Crystal  Symmetry  Theory  Spin moment of Mo [μB]
Mo2S3  P21/m  vdW-DF3-opt2  0.00